r2SCAN run on Zn5Se4Te in I-4m2, -1% biaxial strain in the (100) plane (remark: without LO-TO splitting) finished: highest-frequency Γ mode without LO–TO splitting = 237 1/cm
HISS+SOC run on Ba2AlSbO6 in Fm-3m finished: volume = 12.4 Å³ per atom
BEEF-vdW run on SrMnAs in P4/nmm, tetragonal (remark: not the ground state) finished: near-Fermi-level density of states (DOS, window half-width ≈ 0.2 eV) = 0.628 states/eV per atom, spin polarisation of the electronic states near the Fermi level = -48.13 %, largest on-site spin moment = 2.133 Bohr magnetons
r2SCAN run on (120)-oriented wurtzstannite CZGS surface, outermost layer CuS, subsurface ZnS and CuS, from the bulk band edges finished: E_vac − E_CBM = 3.99 eV
OFR2 run on TiNbMo2 in Pm, monoclinic finished: volume = 16.0 Å³ per atom
HSE06+D3(BJ) run on Ti3Te2 in I4/mmm, tetragonal, nanosheet, number of layers: 1 (remark: doubtful: it includes the strain energy of another functional's geometry) finished: E_f = -0.46 eV atom⁻¹
PBEsol run on C2GeSi9 in P3m1, trigonal finished: near-Fermi-level density of states (DOS, window half-width ≈ 0.4 eV) = 0.138 states/eV per atom, Hill-averaged shear modulus G_H = 60.79 GPa, Hill-averaged Young's modulus = 152.3 GPa, elastic constant C11 = 168.7 GPa, elastic constant C12 = 62.37 GPa, elastic constant C13 = 50.85 GPa
r2SCAN run on YAgPd6O8 in Pm-3, cubic finished: orbital-resolved DOS at E_F for Ag 4d (eV⁻¹ per Ag atom) = 0.005, orbital-resolved DOS at E_F for Y 4d (eV⁻¹ per Y atom) = 0.003, orbital-resolved DOS at E_F for Pd 4d (eV⁻¹ per Pd atom) = 0.31, orbital-resolved DOS at E_F for O 2p (eV⁻¹ per O atom) = 0.058
r2SCAN run on RbIn(SeO3)2 in Pnma, orthorhombic finished: shear modulus G = 20.6 GPa, Young's modulus of elasticity = 51.8 GPa, Poisson ratio = 0.26, density ρ = 4.40 g/cm3, modulus of hydrostatic compression = 29.6 GPa, universal anisotropic index = 1.8
r2SCAN+rVV10 run on Fm-3m Pt(111) on R-3 La4Ti3O12(0001) (remark: this method failed a lab check: work of separation) finished: work of separation per unit area = 1.11 J/m^2
r2SCAN+rVV10 run on La3SbN in P63/mmc, hexagonal finished: unscreened intraband plasma energy = 3.02 eV, lowest unscreened intraband plasma energy over electric-field directions = 2.94 eV, energy of the lowest plasmon mode = 12.47 eV, α_s (opaque sample) = 53 %, T_lum (film thickness 10 nm) = 54 %, spectral extent of optical hyperbolicity = 0.00 eV
r2SCAN run on ScZr6In in P4/mmm, (101) surface, ending in half a plane of ZrIn over 2 Zr finished: Δz of surface Zr (positive away from the slab center) = -0.34 angstrom, Δz of surface In (positive away from the slab center) = -0.24 angstrom
r2SCAN run on SrCu3Ti4O12 in Im-3 finished: m_e* (DOS) = 6.6 m_e, conduction band effective density of states N_c at 300 K = 4.3e+20 per cm³, spacing of the two lowest conduction bands in the spin channel of the CBM = 0.03 eV, hole mass = 2.9 m_e, density of states effective mass of holes = 7.4 m_e, VB effective density of states at 300 K = 5.1e+20 per cm³
r2SCAN+rVV10 run on ZrPoS in P3m1, trigonal finished: unscreened intraband plasma energy = 1.68 eV, lowest unscreened intraband plasma energy over electric-field directions = 0.43 eV, energy of the lowest plasmon mode = 6.95 eV, α_s (opaque sample) = 57 %, T_lum (film thickness 10 nm) = 51 %, spectral extent of optical hyperbolicity = 0.02 eV
r2SCAN run on BaPbPdF6 in Aea2, orthorhombic finished: Pd 4d PDOS per atom integrated over occupied states = 8.4, barycentre of the filled part of the Pd 4d band referenced to the valence band edge E_v = -1.14 eV, F 2p PDOS per atom integrated over occupied states = 5.7, barycentre of the filled part of the F 2p band referenced to the valence band edge E_v = -3.87 eV
r2SCAN+rVV10 run on NpBrClF in R3m finished: V_zz(Br) = 0.52 ×10²¹ V/m², EFG asymmetry (Br) = 0.00, absolute value of eQV_zz/h at the bromine nucleus = 3.91 MHz, maximum bromine nuclear quadrupole resonance (NQR) frequency = 1.95 MHz, V_zz(Cl) = -0.028 ×10²¹ V/m², EFG asymmetry (Cl) = 0.00